Task: estimate the r2SCAN+rVV10 shifted to the HSE06 gap result for trigonal Fr3Br2Cl (P-3m1, trigonal).
Answer: direct absorption edge (α = 1 μm⁻¹) 5.22 eV, calculated blueshift of the absorption onset from the bandgap 0.10 eV, direct absorption edge (α = 10 μm⁻¹) 6.08 eV, direct-transition absorption coefficient α(589 nm) 0.00 per μm and ideal PCE at 0.5 μm absorber thickness (direct transitions only) 0.0 %

Q: What does DFT-HSE06 give for orthorhombic CaMn2O3 (Cmmm, orthorhombic) (in the unit cell of CaCu2O3)?
A: The DOS near E_F (about ±0.2 eV) is 0.175 states/eV per atom, the spin polarization near the Fermi level is 11.05 % and the max. atomic spin moment m_s is 3.451 Bohr magnetons.

Task: estimate the DFT-r2SCAN result for the (110) surface of Zr5Rh4Cu (P4/mmm) (4.6 Å film).
Answer: nearest-neighbor distance averaged over all atoms 2.613 angstrom, separation of the film's two opposite outermost atomic planes 2.410 angstrom and minimum interatomic distance 2.577 angstrom

Task: estimate the r2SCAN+U result for KNaV4O9·2H2O (C2/c).
Answer: largest sphere-integrated spin magnetic moment 0.70 Bohr magnetons and total energy of the lowest non-AM ordering minus that of the lowest AM ordering -0.8 meV per magnetic atom